First-principles data

## cubic CdS (space group F-43m, cubic), (001)-plane biaxial strain: -2.4%
revTPSS results
harmonic mean of the directional hole effective masses: 0.304 m_e
energy relative to the unstrained structure: 4.311 meV per atom
mean in-plane stress σ$_{∥}$ (positive = tensile): -1.093 GPa
measured: unstrained CdS (phase not stated): hole mass 0.81 m_e (1.7 K, cyclotron resonance)

## trigonal MnFeSb$_{2}$ (space group P-3m1, trigonal)
PBE results
largest atom-resolved magnetic moment: 3.06 μ_B
μ_0M_s: 0.54 T
unsigned degree of spin polarisation at E$_{F}$: 20 %
energy of the lowest non-ferromagnetic order relative to the ferromagnetic state: 10 meV per magnetic atom

## 2H-SnS2 (space group P-3m1), sheet, 3 layers
PET-OMAD-S+D3(BJ) (machine-learned potential) results
energy of cleavage: 0.53 J/m^2

## TiF2 (space group Fm-3m)
r2SCAN results
density: 4.191 g cm⁻³
mean nearest-neighbour (NN) spacing: 2.227 angstrom
length of lattice vector a: 5.144 angstrom
F-site bond length averaged over the 10 nearest neighbours: 2.434 angstrom
measured: a = 5.155 Å (fluorite, 298 K, X-ray powder diffraction); TiF2 (phase not stated): density 3.7 g/cm³

## hexagonal Ba$_{3}$Rh(CN)$_{3}$ (space group P6$_{3}$/m, hexagonal)
Boltzmann equation in r2SCAN results
direction-averaged lattice contribution to the thermal conductivity at 300 K from Boltzmann transport theory at the r2SCAN level: 1.83 W/m-K

## CdTe, doped with 10^16.9 cm⁻³ P and 10^17 cm⁻³ Cl, grown at 400 °C with anion share 0.3
VASP (PBEsol) results
log10 of the free hole concentration p in cm⁻³: 15.29
thermal ionisation energy of the acceptor: 0.0498 eV
log10 of the compensating charge density in e/cm³: 17
supersaturation expressed as a chemical potential difference: -0.00860 eV

## HfZrO4 (space group P-4m2), Y substituting for Hf, 12.5% Y
r2SCAN+D3(BJ) results
calculated E$_{gap}$ (HOMO-LUMO): 0.000 eV

## rhombohedral KPa(BO$_{3}$)$_{2}$ (space group R-3, rhombohedral)
r2SCAN+rVV10 results
bulk modulus K: 50 GPa

## monoclinic In$_{2}$GaAlO$_{6}$ (space group Cm, monoclinic), +1.6% [010] uniaxial strain, lateral dimensions fixed
PBE results
calculated lowest direct band-gap energy E$_{dir}$: 1.611 eV

## HgInGaSe2 (space group Pmn21)
r2SCAN+rVV10 results
density: 6.39 g cm⁻³
decomposition energy (negative if stable): 59 meV per atom
energy of cohesion: 2.84 eV per atom

## trigonal InGaN$_{2}$ (space group P3m1, trigonal), (0001) in-plane biaxial strain of -3%, no out-of-plane cell relaxation
LDA results
energy relative to the unstrained structure: 28.38 meV per atom
mean in-plane stress σ$_{∥}$ (positive = tensile): -12.25 GPa

## cubic Li$_{3}$Sb, (001)-plane biaxial strain: +0.8%
PBEsol results
lowest zone-center optical phonon frequency (negative if imaginary): 169.2 cm-1